First-principles data

r²SCAN gives Ba$_2$Sm$_2$Mn$_4$O$_{11}$ (space group P2) a volume of the unit cell (19 atoms) of 237.9 Å³ and a volume per atom of 12.52 Å³.
r²SCAN gives AlSb (space group F-43m) a volume of the unit cell of 236.4 Å³, a number of formula units Z of 4 and a volume per atom of 29.55 Å³.
GGA-PBEsol predicts that RuNiPt$_2$ (space group Fm-3m) has a volume of the unit cell of 221.8 Å³, a number of formula units Z of 4 and a volume per atom of 13.86 Å³.
GGA-PBEsol predicts that Sr$_2$HgGe (space group I4/mmm) has a volume of the unit cell of 228.8 Å³ and a number of atoms in the cell of 8.
SevenNet-0 (machine-learned potential) predicts that Ni$_3$HgGa$_2$ (space group P4/mmm) has a volume of the unit cell (6 atoms) of 80.64 Å³ and a volume per atom of 13.44 Å³.
LDA predicts that Mo$_2$RuNi (space group P4/mmm) has a volume of the unit cell of 53.02 Å³ and a number of atoms in the cell of 4.
r²SCAN gives TaF (space group P42/m) a volume of the unit cell (Z = 16) of 529.6 Å³.
r²SCAN+rVV10 gives HfWO4 (space group P2/c) a volume of the unit cell of 140.0 Å³ and a number of atoms in the cell of 12.
r²SCAN predicts that Na2ZnSn5 (space group I-42d) has a volume of the unit cell of 917.4 Å³, a number of formula units Z of 4 and a volume per atom of 28.67 Å³.
PET-MAD-S 1.6 (machine-learned potential) gives ordered Cs$_{0.5}$Na$_{0.5}$PbBr$_3$ (space group P4/mmm) a volume of the unit cell (10 atoms) of 412.1 Å³ and a volume per atom of 41.21 Å³.
optB88-vdW gives BN (space group P6$_3$/mmc) a volume of the unit cell of 35.95 Å³, a number of atoms in the cell of 4 and a volume per atom of 8.986 Å³.
HISS gives MgRh$_2$NiC (space group P4/mmm) a volume of the unit cell (5 atoms) of 60.07 Å³ and a volume per atom of 12.01 Å³.